Computed values

monoclinic Ti10C9 (titanium carbide) (C2/c) was studied in DFT-r2SCAN, where its bare plasma frequency ω_pl equals 2.43 eV, its Fermi velocity v_F (rms) equals 3.10 ×10⁵ m/s, its ρ_0λ product equals 29.1 ×10⁻¹⁶ Ω m², its lowest free-carrier plasma energy equals 2.07 eV, its plasma frequency along the direction where it is highest equals 2.84 eV and its ρλ product along the best axis equals 22.2 ×10⁻¹⁶ Ω m². Within DFT-r2SCAN, monoclinic Ba(O2)2 (C2/c) is found to have a bare plasma frequency ω_pl of 1.31 eV, a Fermi velocity v_F (rms) of 1.63 ×10⁵ m/s, a ρ_0λ product of 50.6 ×10⁻¹⁶ Ω m², a lowest free-carrier plasma energy of 0.94 eV, a plasma frequency along the direction where it is highest of 1.82 eV and a ρλ product along the best axis of 27.9 ×10⁻¹⁶ Ω m². Within DFT-r2SCAN, orthorhombic AuZr6N4 (gold zirconium nitride) (Cmcm) is found to have a bare plasma frequency ω_pl of 3.00 eV, a Fermi velocity v_F (rms) of 3.64 ×10⁵ m/s, a ρ_0λ product of 21.9 ×10⁻¹⁶ Ω m², a lowest free-carrier plasma energy of 2.44 eV, a plasma frequency along the direction where it is highest of 3.49 eV and a ρλ product along the best axis of 16.4 ×10⁻¹⁶ Ω m². Within DFT-r2SCAN, orthorhombic Sc-Ag-Zn compound Sc2Ag4Zn3 (Fmmm) is found to have a bare plasma frequency ω_pl of 4.65 eV, a Fermi velocity v_F (rms) of 5.13 ×10⁵ m/s, a ρ_0λ product of 12.8 ×10⁻¹⁶ Ω m², a lowest free-carrier plasma energy of 4.36 eV, a plasma frequency along the direction where it is highest of 4.97 eV and a ρλ product along the best axis of 11.4 ×10⁻¹⁶ Ω m².